First-principles data

tetragonal Eu₂SiO₃Cl₂ [I4/m]; DFT (r2SCAN); mean net atomic charge of Eu from Bader analysis 1.62 e; mean net atomic charge of Si from Bader analysis 3.32 e; mean net atomic charge of O from Bader analysis -1.64 e; mean net atomic charge of Cl from Bader analysis -0.81 e
wurtzite magnesium telluride [P6₃mc]; DFT-PBEsol (remark: without LO-TO splitting); highest Γ-point phonon frequency 261 cm-1
cubic SnOsTaLi [F4̄3m]; DFT-PBEsol; volume per atom 15.6 Å3/atom
K2MoO3S [C2/m]; DFT (r2SCAN); energy above the convex hull 0.0 meV per atom; cohesive energy of the solid 4.68 eV per atom; ρ_calc 2.95 g/cc
face-centered cubic elemental silver; rVV10; longitudinal wave velocity v_l 3.60 km/s; transverse sound velocity 1.64 km/s; Debye temperature T_D 206 K; vs experiment: longitudinal speed of sound = 3600 m/s (typical value), transverse speed of sound = 1590 m/s (from measured elastic properties), Debye temperature = 215 K (fcc)
cubic CrAl₃Ac₄O₁₂ [Im3̄m], ion: H, by: interstitial, directions: 3; a search for hops corrected in HSE06 (with a learned potential, which alone relaxed some or all structures); HSE06 hydrogen interstitial migration energy for three-dimensional diffusion 0.23 eV
monoclinic PdSe2O5 [C2/c], Er-for-Pd substitution; r2SCAN+rVV10 with HSE06 band edges (remark: further charges may be stable); ZPL for capture of a valence-band hole (initial charge state 0) 1.89 eV; structural relaxation energy after a defect of charge 0 captures a hole 0.60 eV; avg. phonon energy (h⁺ capture at q = 0) 58 meV; lower bound to the Huang-Rhys S factor for hole capture at a centre in charge state 0 10.3; classical energy barrier for hole capture by multiphonon emission at charge 0 0.71 eV; peak photon energy emitted if hole capture by the 0 charge state is radiative 1.30 eV
triclinic IrRbH₂Cl₈ [P1̄]; r2SCAN+rVV10; magnitude of e²qQ/h at the H site 0.134 MHz; H NQR frequency ν_NQR (highest line) 0.101 MHz
tetragonal AuAgCaSi₂ [I4̄m2]; DFT (r2SCAN); product of resistivity and electron mean free path along the least favourable axis 16.8 ×10⁻¹⁶ Ω m²
trigonal BiAlKH [P3m1]; DFT-PBEsol; volume per atom 25.8 Å3/atom
tetragonal NiCu₂Mo [P4/mmm]; DFT-PBEsol; volume per atom 12.3 Å3/atom
C10H10N4O [Cc]; hybrid DFT (HSE06); calculated direct gap E_g^dir 3.29 eV; calculated band gap in the presence of spin-orbit coupling 3.29 eV